Computed values

Calculations on Ag2MgF4 [Cmmm] with DFT-r2SCAN yield a conduction-band density-of-states effective mass of 0.55 m0, an effective density of states for electrons at T = 300 K of 1e+19 cm⁻³, an energy distance from the lowest conduction band to the next of 3.85 eV, a m$_h$ of 5.4 m0, a density of states effective mass of holes of 13 m0 and a hole effective density of states (Nv) at 300 K of 1.2e+21 cm⁻³.

Calculations on triclinic Na$_4$NpO$_4$(OH)$_3$·2H$_2$O [P$\bar{1}$] with DFT-r2SCAN yield a conduction-band density-of-states effective mass of 44 m0, an effective density of states for electrons at T = 300 K of 7.4e+21 cm⁻³, an energy distance from the lowest conduction band to the next of 0.00 eV, a m$_h$ of 27 m0, a density of states effective mass of holes of 22 m0 and a hole effective density of states (Nv) at 300 K of 2.5e+21 cm⁻³.

Calculations on monoclinic Lu$_2$GeO$_5$ [C2/c] with DFT-r2SCAN yield a conduction-band density-of-states effective mass of 0.42 m0, an effective density of states for electrons at T = 300 K of 6.8e+18 cm⁻³, an energy distance from the lowest conduction band to the next of 1.59 eV, a m$_h$ of 4.2 m0, a density of states effective mass of holes of 11 m0 and a hole effective density of states (Nv) at 300 K of 8.7e+20 cm⁻³.

Calculations on monoclinic KLa$_2$NbO$_6$ [C2/m] with DFT-r2SCAN yield a conduction-band density-of-states effective mass of 4.3 m0, an effective density of states for electrons at T = 300 K of 2.2e+20 cm⁻³, an energy distance from the lowest conduction band to the next of 0.15 eV, a m$_h$ of 6.2 m0, a density of states effective mass of holes of 13 m0 and a hole effective density of states (Nv) at 300 K of 1.1e+21 cm⁻³.

Calculations on TlNiAu2O6 [C2/c] with r²SCAN+U yield a conduction-band density-of-states effective mass of 2.6 m0, an effective density of states for electrons at T = 300 K of 1e+20 cm⁻³, a spacing of the two lowest conduction bands in the spin channel of the CBM of 0.08 eV, an energy of the opposite-spin conduction band minimum above the CBM of 1.01 eV, a m$_h$ of 2.0 m0 and a density of states effective mass of holes of 2.2 m0.

Calculations on rhombohedral GdBN$_2$ [R$\bar{3}$c] with DFT-r2SCAN yield a conduction-band density-of-states effective mass of 0.81 m0, an effective density of states for electrons at T = 300 K of 1.8e+19 cm⁻³, a spacing of the two lowest conduction bands in the spin channel of the CBM of 0.08 eV, a m$_h$ of 1.8 m0, a density of states effective mass of holes of 3.6 m0 and a hole effective density of states (Nv) at 300 K of 1.7e+20 cm⁻³.

With r²SCAN+rVV10, we obtain for monoclinic C$_{11}$H$_4$O$_3$S$_2$ [P2$_1$] a conduction-band density-of-states effective mass of 2.5 m0, an effective density of states for electrons at T = 300 K of 1e+20 cm⁻³, an energy distance from the lowest conduction band to the next of 0.01 eV, a m$_h$ of 2.3 m0, a density of states effective mass of holes of 3.2 m0 and a hole effective density of states (Nv) at 300 K of 1.4e+20 cm⁻³.

With DFT-r2SCAN, we obtain for tetragonal double perovskite Sr$_2$GaSbO$_6$ a conduction-band density-of-states effective mass of 0.30 m0, an effective density of states for electrons at T = 300 K of 4.1e+18 cm⁻³, an energy distance from the lowest conduction band to the next of 3.89 eV, a m$_h$ of 1.7 m0, a density of states effective mass of holes of 6.8 m0 and a hole effective density of states (Nv) at 300 K of 4.5e+20 cm⁻³.

With r²SCAN+rVV10, we obtain for monoclinic LiTlPuCl$_5$ [C2/c] a conduction-band density-of-states effective mass of 15 m0, an effective density of states for electrons at T = 300 K of 1.5e+21 cm⁻³, a spacing of the two lowest conduction bands in the spin channel of the CBM of 0.00 eV, an energy of the opposite-spin conduction band minimum above the CBM of 1.61 eV, a density of states effective mass of holes of 20 m0 and a hole effective density of states (Nv) at 300 K of 2.2e+21 cm⁻³.

Calculations on hexagonal Na$_6$MnSe$_4$ [P6$_3$mc] with r²SCAN+rVV10 yield a conduction-band density-of-states effective mass of 0.28 m0, an effective density of states for electrons at T = 300 K of 3.7e+18 cm⁻³, a spacing of the two lowest conduction bands in the spin channel of the CBM of 0.87 eV, a m$_h$ of 4.4 m0, a density of states effective mass of holes of 4.0 m0 and a hole effective density of states (Nv) at 300 K of 2e+20 cm⁻³.

With DFT-r2SCAN, we obtain for dolomite CaMg(CO$_3$)$_2$ a conduction-band density-of-states effective mass of 2.6 m0, an effective density of states for electrons at T = 300 K of 1.1e+20 cm⁻³, an energy distance from the lowest conduction band to the next of 0.09 eV, a m$_h$ of 5.5 m0, a density of states effective mass of holes of 26 m0 and a hole effective density of states (Nv) at 300 K of 3.4e+21 cm⁻³.

With r²SCAN+U, we obtain for monoclinic CeTa$_3$O$_9$ [C2/m] a conduction-band density-of-states effective mass of 1.3 m0, an effective density of states for electrons at T = 300 K of 3.8e+19 cm⁻³, a spacing of the two lowest conduction bands in the spin channel of the CBM of 0.27 eV, a density of states effective mass of holes of 32 m0, a hole effective density of states (Nv) at 300 K of 4.5e+21 cm⁻³ and an energy separation to the next valence band of the same spin of 2.09 eV.